First-principles data

Crystal; Space group; System; Functional; Remark; Result
hexagonal Hf4GeC2Bi; P-6m2; neutral N(i), 32 atoms per supercell; SOGGA11; -; density of states within about 0.4 eV of the Fermi level 0.370 states/eV per atom
orthorhombic MnFeGe; Pnma; Si(Ge), Si doping level: 12.5%; PBEsol; -; "density of states within about 0.4 eV of the Fermi level 0.592 states/eV per atom; spin polarisation near the Fermi level -42.52 %; net spin moment of the cell 38.67 μB; largest spin moment on one atom 2.930 μB"
AgCuHgGeTe4; C2; C2 order; r2SCAN; -; density of states within about 0.4 eV of the Fermi level 0.349 states/eV per atom
monoclinic La2Ag2Al3; C2/m; Ga(Al) (5-fold site), 1-in-12 replacement; PBEsol; -; density of states within about 0.4 eV of the Fermi level 0.640 states/eV per atom
CuAl2-type AgIn2; -; Al(In), Al doping level: 6.25%; PBEsol; doubtful: the k-mesh, or the interpolation on it, may be too coarse; density of states within about 0.4 eV of the Fermi level 0.356 states/eV per atom
cubic Ti4As3; I-43d; Mn(Ti), 1-in-16 replacement; AM05; -; "density of states within about 0.4 eV of the Fermi level 0.805 states/eV per atom; spin polarisation near the Fermi level -1.16 %; net spin moment of the cell 3.697 μB; largest spin moment on one atom 3.144 μB"
orthorhombic CaAuIn; Pnma; -; HSE06; -; density of states within about 0.4 eV of the Fermi level 0.352 states/eV per atom
rhombohedral Ca3PtZn8; R-3m; -; MS-B86bl; -; density of states within about 0.4 eV of the Fermi level 0.406 states/eV per atom
orthorhombic NiSi; Pmmn; Ga(Ni), 1-in-16 replacement; r²SCAN+rVV10; -; density of states within about 0.4 eV of the Fermi level 0.336 states/eV per atom
YIr2; P63/mmc; -; r2SCAN; -; density of states within about 0.4 eV of the Fermi level 0.550 states/eV per atom
orthorhombic Mn2Al3In; Fmmm; -; HSE06; -; "density of states within about 0.4 eV of the Fermi level 0.385 states/eV per atom; spin polarisation near the Fermi level -11.29 %; largest spin moment on one atom 3.777 μB"
CuMoSe4; P-1; P-1 order with 0% unlike pairs; HSE06; -; density of states within about 0.4 eV of the Fermi level 0.398 states/eV per atom
hexagonal TiNbGaC; P-6m2; -; r2SCAN; -; density of states within about 0.4 eV of the Fermi level 0.307 states/eV per atom
MgLaAg2; P63/mmc; Au substituting for Ag, 1 in 16; r²SCAN+rVV10; -; density of states within about 0.4 eV of the Fermi level 0.690 states/eV per atom
orthorhombic LaZn2Ga2; Fmmm; -; PBEsol; -; density of states within about 0.4 eV of the Fermi level 0.336 states/eV per atom
monoclinic La2Pd4Sb2AsP; P2_1/m; (2,2) superlattice; r²SCAN+SOC; -; density of states within about 0.4 eV of the Fermi level 0.367 states/eV per atom
Cu4SnGeTe6; Cm; +1% uniaxial strain along [010]; LDA; -; density of states within about 0.4 eV of the Fermi level 0.237 states/eV per atom
orthorhombic PuRu2Si2; Fmmm; -; MVS; not the ground state; "density of states within about 0.4 eV of the Fermi level 0.585 states/eV per atom; largest spin moment on one atom 4.854 μB"
In6N2AsPSb2; Cm; -; HSE06; -; "density of states within about 0.4 eV of the Fermi level 0.132 states/eV per atom; energy of mixing from In3NAsSb and In3NPSb in the P3m1 structure 0.488 meV/atom"
orthorhombic CoNiInSb; Pmn2_1; -; rMGGAC; -; density of states within about 0.4 eV of the Fermi level 0.617 states/eV per atom
orthorhombic Zr3Ti3MnCo2Pd3; Cmm2; -; BEEF-vdW; -; "density of states within about 0.4 eV of the Fermi level 0.984 states/eV per atom; energy of mixing from ZrTiCoPd and ZrTiMnPd in the P4mm structure 7.655 meV/atom"
La2Pt2CuAuZn4; P-4m2; 1 + 1 superlattice; r2SCAN; -; density of states within about 0.4 eV of the Fermi level 0.527 states/eV per atom
tetragonal Y4Ag; I4/mmm; -; PBEsol; -; density of states within about 0.4 eV of the Fermi level 1.381 states/eV per atom
cubic MgAgCuIn; F-43m; Zn(In), 1-in-8 replacement; TM; -; density of states within about 0.4 eV of the Fermi level 0.227 states/eV per atom
orthorhombic ScCuSi; Cmcm; -; r2SCAN; -; "density of states within about 0.4 eV of the Fermi level 0.420 states/eV per atom; highest zone-centre vibration of the computed cell 371.9 cm⁻¹"
monoclinic Y4Ni4Ga; C2/m; -; optB88-vdW; -; density of states within about 0.4 eV of the Fermi level 0.854 states/eV per atom
TaFe; Pm-3m; spins up-up-down-down; PBEsol; -; "density of states within about 0.4 eV of the Fermi level 1.035 states/eV per atom; largest spin moment on one atom 1.011 μB"
gamma-TiAl; P4/mmm; -; LDA; -; density of states within about 0.4 eV of the Fermi level 0.891 states/eV per atom
orthorhombic Cu2CdGeS4; Ama2; -; PBEsol; -; density of states within about 0.4 eV of the Fermi level 0.363 states/eV per atom
hexagonal ScTiPt; P-62m; -; PBEsol; -; density of states within about 0.4 eV of the Fermi level 0.947 states/eV per atom
orthorhombic Y2SnGe; Amm2; (3,3) superlattice; HISS; -; density of states within about 0.4 eV of the Fermi level 0.413 states/eV per atom
HfW2N3; P21/m; -; PBEsol; -; "density of states within about 0.4 eV of the Fermi level 0.288 states/eV per atom; shear modulus (Hill average) 155.7 GPa; Young's modulus (Hill average) 404.1 GPa; Poisson's ratio (Hill average) 0.297; longitudinal speed of sound in a polycrystal 5.882 km/s; transverse speed of sound in a polycrystal 3.158 km/s"